Simulation summary

| crystal | symmetry | functional | result |
|---|---|---|---|
| SrPt3B2 (strontium platinum boride) | P6/mmm | r²SCAN | cell volume V 86.88 Å³; number of formula units Z 1 |
| rock-salt CdS | Fm-3m | GGA-PBE | unit cell volume 165.8 Å³; number of atoms in the cell 8; volume per atom 20.73 Å³ |
| Ca3Sn2N2 | I4/mmm | HSE | cell volume (Z = 2) 280.6 Å³ |
| TiRuCu2 | P4/mmm | HSE | cell volume V 51.88 Å³; number of formula units Z 1 |
| L21 Pd2TiAl | - | r²SCAN | cell volume 239.5 Å³; number of formula units Z 4 |
| Lu3CuSiS7 | P63 | r²SCAN | cell volume 466.1 Å³; number of formula units Z 2; volume per atom 19.42 Å³ |
| Cd2Zn3S2Se3 | R3m | r²SCAN+D4 | volume of the unit cell (hexagonal axes) 704.0 Å³; number of atoms in the cell 30; volume per atom 23.47 Å³ |
| intermetallic Pd6AgBi | P4/mmm | r²SCAN+rVV10 | volume of the unit cell (Z = 1) 128.4 Å³; volume per atom 16.05 Å³ |